Crystal, Symmetry, System, Theory, Remark, Result, experimental value
KNa4Cl5, R-3m, -, DFT-r2SCAN, -, ΔE(VB1–VB2) 0.00 eV, -
Au1 Ga4 Pt2, #12, -, DFT-r2SCAN, -, (ρλ)_max (worst transport axis) 18.1 ×10⁻¹⁶ Ω m², -
Ge1 Ni1 Y2, #38, -, PBEsol+DMFT, -, largest screened d-shell local moment in the paramagnetic phase 0.041 μB; instantaneous d-shell moment (maximum over sites) 1.021 μB; quasiparticle mass enhancement factor m*/m_b 1.079, -
Nb0.25Mo0.75, #229, configurationally random alloy, DFT-r2SCAN, -, E_mix -74.1 meV atom⁻¹; regular-solution coefficient of the mixing energy -0.395 eV per shared site; mass per unit volume 9.78 g/cm^3; (V − V_Vegard)/V_Vegard -0.4 %, -
Bi2 Fe1 In1 O6, #14, -, r2SCAN+U, -, largest local moment 4.01 μB; μ_0M_s 0.00 T; energy of the lowest non-ferromagnetic order relative to the ferromagnetic state -15.1 meV per magnetic atom, -
S1 Ta3 Te1, #63, -, HSE06+D3(BJ), -, calculated VBM–CBM gap 0.00 eV, -
Cu2Au3Sn, C2/m, -, WC, -, average DOS within approximately ±0.4 eV of the Fermi level 0.318 states/eV per atom, -
GaBAl3N5, Cm, -, WC, doubtful, m_h* (harmonic average over directions) 0.819 m₀, -
C2 Sc1 Se2 Y3, #156, -, r2SCAN shifted to the HSE06 gap, -, "refractive index perpendicular to the c axis at 589 nm 3.43; n (E ∥ c, λ = 589 nm) 3.78", -
CsTmCdTe3, Cmcm, on the r2SCAN+rVV10 structure, mTASK, 4f levels left out, calculated VBM–CBM gap 2.90 eV, band gap = 2.01 eV (orthorhombic)
ScGaO3, Pnma, -, DFT-r2SCAN, -, elastic stiffness C44 78.1 GPa; elastic stiffness C55 91.6 GPa; elastic stiffness C66 118 GPa, -
Pnma SnS(100) on Fd-3m Si(111), -, -, r2SCAN+rVV10 with HSE06 band edges, -, valence band lineup (SnS measured from Si) -0.287 eV; conduction band lineup (SnS measured from Si) -0.174 eV, -
I6 Mn1 Zn2, #12, -, r2SCAN+U+rVV10, -, in-plane electron mass 0.34 m₀; electron DOS mass m_de 0.55 m₀; effective density of states in the conduction band at 300 K 1e+19 per cm³; CB1–CB2 separation within the CBM spin channel 0.08 eV; effective mass of a hole (m*_h) 0.82 m₀; hole mass m_h along the layers 0.55 m₀, -
Ge2 O8 Sc1 Ta1, #119, -, r2SCAN with spin–orbit coupling, -, r2SCAN band gap with spin-orbit coupling 4.33 eV, -
Cl5 Rb2 S1 U1, #107, -, r2SCAN+U, -, magnetic moment per atom 0.00 μB per atom, -
Fm-3m SrCl2(110) on Pnna GeAsSe(001), -, -, r2SCAN+rVV10 with HSE06 band edges, -, valence band lineup (SrCl2 measured from GeAsSe) -1.18 eV; conduction band lineup (SrCl2 measured from GeAsSe) 3.19 eV, -